First-principles data

[HSE06 hybrid DFT] Li2Mg3ZrO6 (space group C2/m), neutral O vacancy: change in total cell magnetization due to one vacancy = 0.00 μ_B
[r²SCAN+rVV10] In₃Se₄ (space group R3̄m), neutral In monovacancy (V(In)): change in total cell magnetization due to one vacancy = 0.00 μ_B
[r2SCAN meta-GGA] ZrPdSi (space group Pnma), neutral Zr monovacancy (V(Zr)): change in total cell magnetization due to one vacancy = 0.00 μ_B
[r2SCAN meta-GGA] Ga₃SiCN₃ (space group P3m1), neutral N monovacancy (V(N)): change in total cell magnetization due to one vacancy = 1 μ_B
[r2SCAN meta-GGA] TlAgCd2Se2S2 (space group Fmm2), neutral Ag vacancy: change in total cell magnetization due to one vacancy = 0.00 μ_B
[r2SCAN meta-GGA] Ba2CuWO6 (space group I4/mmm), neutral O vacancy: change in total cell magnetization due to one vacancy = 0.79 μ_B
[r2SCAN meta-GGA] CsYZnTe₃ (space group Cmcm), neutral Zn monovacancy (V(Zn)): change in total cell magnetization due to one vacancy = 0.00 μ_B
[r²SCAN+rVV10] Cd₂ZnS₃ (space group Cc), neutral Cd monovacancy (V(Cd)): change in total cell magnetization due to one vacancy = 0.00 μ_B
[r2SCAN meta-GGA] LiGd₄Pd₂Sb (space group I4/mcm), neutral Pd monovacancy (V(Pd)): change in total cell magnetization due to one vacancy = 0.00 μ_B